First-principles data

Na5PaO5 (space group C2/m) / r2SCAN / average Bader charge of Na: 0.85 e / average Bader charge of Pa: 2.85 e / average Bader charge of O: -1.42 e